hexagonal Hf (0001)/rhombohedral CdCl₂ (0001) junction by r2SCAN+rVV10 -> shortest interfacial contact distance 2.48 Å, interfacial dipole shift 0.35 eV
Fm-3m ZrN(100) on P213 RuSi(100) by r2SCAN+rVV10 -> shortest interfacial contact distance 2.11 Å, interfacial dipole shift -2.55 eV
tetragonal Ta₄N₅ (001)/cubic MgO (100) junction by r2SCAN+rVV10 -> shortest interfacial contact distance 2.12 Å, interfacial dipole shift 1.48 eV
rhombohedral Bi (011̄2)/orthorhombic Mg₂PN₃ (100) junction by r2SCAN+rVV10 -> shortest interfacial contact distance 2.98 Å, interfacial dipole shift 0.725 eV
cubic Co₂FeAl (100)/cubic CsBr (100) junction by r2SCAN+rVV10 -> shortest interfacial contact distance 2.53 Å, interfacial dipole shift 0.17 eV
Fm-3m Au(111) on P-1 Te3SeO8(001) by r2SCAN+rVV10 -> shortest interfacial contact distance 2.74 Å, interfacial dipole shift 0.739 eV
trigonal Ta₂C (0001)/monoclinic LaVO₄ (010) junction by r2SCAN+rVV10 -> shortest interfacial contact distance 1.97 Å, interfacial dipole shift 1.11 eV
cubic Cr (110)/HfO₂ (110) [Pca2₁] junction by r2SCAN+rVV10 -> shortest interfacial contact distance 2.02 Å, interfacial dipole shift 2.17 eV
Fm-3m Au(100) on P63mc CdSe(10-10), fit 4 by r2SCAN+rVV10 -> shortest interfacial contact distance 2.56 Å, interfacial dipole shift 0.125 eV
Ia-3 In2O3(100) on Pnna GeAsSe(001) by r2SCAN+rVV10 -> shortest interfacial contact distance 1.80 Å
cubic ScSe (100)/cubic GeTe (100) junction by r2SCAN+rVV10 -> shortest interfacial contact distance 2.81 Å, interfacial dipole shift -0.61 eV
cubic LaNi₂ (111)/hexagonal SrPd₅ (101̄0) junction by r2SCAN+rVV10 -> shortest interfacial contact distance 2.50 Å, ΔΦ (LaNi₂ relative to SrPd₅) -2.04 eV